DFT results

Compound & Symmetry & System & Method & Result \\
\hline
(010)-oriented Ge(SeO₃)₂ surface & P2₁/c & outermost layer O, subsurface O, Se, O and Ge & r2SCAN & E_surf 0.69 J/m^2 \\
DyPS₄ & I4₁/acd & for T = 300 K & r2SCAN & lattice thermal conductivity 1.5 W/(m K); isotopically pure lattice thermal conductivity 1.5 W/(m K); κ_lat (grain size 100 nm) 1.0 W/(m K); lattice heat diffusivity 0.97 mm²/s; volumetric heat capacity at constant volume 1.56 MJ/(m³ K); heat-capacity-weighted anharmonic phonon linewidth as a percentage of frequency 3.3 \\